Calculated properties

Formula  Symmetry  System  Method  Remark  Result  measured
perovskite calcium tin oxide  -  Fe_Sn, 1 in 8  DFT-PBEsol  -  substitutional energy 2.23 eV  -
KAtBr2  R-3m, No. 166  -  r2SCAN shifted to the HSE06 gap with spin–orbit coupling  -  no(589 nm) 1.62; nc(589 nm) 2.32  -
In3GaAlAs2Sb3  Cm  -  DFT-r2SCAN  -  ΔHf -0.30 eV per atom  -
Nb2Co3B2  C2/m, No. 12  -  DFT-r2SCAN  -  elastic stiffness constant C46 11.5 GPa  -
Pa2ICl8  C2/m  -  r2SCAN+rVV10  -  absolute value of the spin moment μS at the Pa site (SOC included) 0.37 μ_B; total ms (with SOC) 0.81 μB per formula unit  -
ScZrTaO6  P42nm  +2.4% biaxial strain in the (001) plane  DFT-PBEsol  -  energy relative to the unstrained structure 14.61 meV/atom; half-trace of the in-plane stress tensor (compression negative) 7.818 GPa  -
millerite (nickel monosulfide)  -  -  r2SCAN+rVV10  in its own antiferromagnetic order  net magnetization 0.00 μB per atom  -
Li2HfTaIrPtGa2  R3m, No. 160  -  DFT-HSE06  -  volume per atom 14.8 Å3/atom  -
MnNi2  I41/amd, No. 141  -  r2SCAN, harmonic  -  highest lattice vibrational frequency from the r2SCAN meta-GGA 312 cm-1; softest cell-doubling zone-boundary phonon in r2SCAN (imaginary frequencies given as negative) 54 cm-1; ω_upper/ω_lower of the lowest phonon gap (r2SCAN, 1 if none) 1; CV per unit volume at 298 K (r²SCAN, harmonic) 3.3 MJ/(m³·K)  -
Mo5Si3 (100)/SrSi6N8 (100) stack  -  -  r2SCAN+rVV10 with HSE06 band edges  this method failed a lab check: a barrier's change between two metals on one substrate  n-SBH 1.86 eV; p-SBH 2.58 eV  -
Na3B3O4(OH)4  Cc  -  r2SCAN shifted to the HSE06 gap  -  refractive index at 589 nm at 10° to the c axis 1.50; refractive index at 589 nm for light polarized along b 1.53; refractive index at 589 nm nearly normal to the bc plane 1.53  -
1L-PtSSe/1L-HfS2  -  -  HSE06 with r2SCAN's spin-orbit shift  -  calculated band gap of the bottom layer 2.01 eV; calculated band gap of the top layer 2.11 eV  -
SrZn5  P6/mmm, No. 191  (10-10) surface, terminated by a half layer of SrZn over Zn  DFT-r2SCAN  -  isotropic part of the surface stress tensor (positive for tension) 1.0 N/m  -
Y5In  P4/mmm, No. 123  -  DFT-r2SCAN  -  λ_dip (reflectance) 520 nm; reflectivity at the dip 45 %  -
Ca3Co2Ga3  C2/m, No. 12  -  DFT-r2SCAN  -  DOS at the Fermi level 0.44 per eV per atom  -
Y2Fe5Si4  Fmmm, No. 69  -  DFT-r2SCAN  -  bulk resistivity times mean free path along the axis where the product is largest 59.7 ×10⁻¹⁶ Ω m²; degree of spin polarization of the current 17 %  -
L21 Ni2FeGa  -  (111) surface, terminated by a half layer of Ga over Ni  DFT-r2SCAN  -  displacement of surface gallium atoms away from the middle of the slab -0.15 Å  -
Li2CuP  P63/mmc, No. 194  -  DFT-r2SCAN  -  optical reflectivity R at 450 nm 37 %; optical reflectivity R at 550 nm 31 %; optical reflectivity R at 633 nm 29 %; optical reflectivity R at 650 nm 29 %  -
SrFe(PO4)F2  P21/c, No. 14  -  r2SCAN+U shifted to the HSE06 gap  -  optical absorption edge at 1 μm⁻¹ (direct transitions only) 3.78 eV; calculated E_onset − Eg 0.16 eV; optical absorption edge at 10 μm⁻¹ (direct transitions only) 4.06 eV; direct optical absorption coefficient α at λ = 589 nm 0.00 per μm; η_max of an ideal 0.5 μm thick solar cell (direct transitions only) 0.4 %  -
La2FeAuC  P4/mmm, No. 123  -  DFT-r2SCAN  -  mean Bader charge on lanthanum atoms 1.53 e; mean Bader charge on iron atoms 0.09 e; mean Bader charge on gold atoms -1.43 e; mean Bader charge on carbon atoms -1.73 e  -
SrMg5Ge2  Immm, No. 71  -  DFT-r2SCAN  -  elastic stiffness constant C44 32.3 GPa; elastic stiffness constant C55 41.4 GPa; elastic stiffness constant C66 34.3 GPa  -
In3Al2BSb6  P3m1, No. 156  -  MACE-MPA-0 (machine-learned potential)  -  softest optical mode frequency at q = 0 (negative if unstable) 23.71 cm-1  -
CsAs4F13  I-4, No. 82  -  DFT-HSE06  -  calculated direct band gap 7.09 eV; calculated fundamental gap including spin–orbit effects 6.85 eV  -
NiAs-type barium monoxide  -  -  DFT-r2SCAN  -  calculated density 6.20 g/cm3; ΔE vs. competing phases 15 meV/atom; cohesive energy (E_coh) 5.18 eV per atom  BaO (Fm-3m): cohesive energy = 5.095 eV per atom; BaO (cubic, Fm-3m): density = 5.992 g/cm³ (single crystal, 298 K)
Ca3BN3  P4/mmm, No. 123  Ca_i, in the growth that favours it most  r2SCAN with HSE06 band edges  further charges may be stable  formation energy (EF = Eg/2) 3.74 eV  -
NiSc7Br12  R-3, No. 148  -  r2SCAN+rVV10  -  mean Bader charge on nickel atoms -2.66 e; mean Bader charge on scandium atoms 1.64 e; mean Bader charge on bromine atoms -0.74 e  -
Ni2IrZn6  P-3m1  -  DFT-r2SCAN  -  interband ε2 at 3 eV 11; interband ε2 at 5 eV 8.9  -
Zn2Ti3O8  P63mc, No. 186  -  r2SCAN shifted to the HSE06 gap  -  optical absorption edge at 1 μm⁻¹ (direct transitions only) 4.11 eV; calculated E_onset − Eg 0.08 eV; optical absorption edge at 10 μm⁻¹ (direct transitions only) 4.48 eV; direct optical absorption coefficient α at λ = 589 nm 0.00 per μm; η_max of an ideal 0.5 μm thick solar cell (direct transitions only) 0.0 %  -
SrThBr6  Pmma, No. 51  H_i  r2SCAN+rVV10 with HSE06 band edges  -  trap level Et − Ev (+/−) 2.23 eV; trap depth Ec − Et (+/−) 1.58 eV  -
BaSr3Co4O12  P1, No. 1  -  DFT-HSE06  -  maximum absolute site-projected moment within Co spheres 0.96 μ_B  -
LaZn3As3  P63/mmc, No. 194  -  DFT-r2SCAN  -  calculated density 5.90 g/cm3  -
NaFeTc2O8  C2/m  -  r2SCAN+U  -  m(Fe) 3.44 μ_B; m(Tc) -0.19 μ_B  -